DFT results

Task: estimate the r2SCAN+rVV10 shifted to the HSE06 gap result for Fr3RbTe2 (space group P-4m2, No. 115).
Answer: calculated absorption onset relative to the band gap 0.58 eV, direct-transition absorption onset at α = 10 × 10⁴ cm⁻¹ 3.31 eV, direct optical absorption coefficient α at λ = 589 nm 0.00 per μm and ideal solar cell efficiency η (thickness L = 0.5 μm, direct absorption) 6.9 %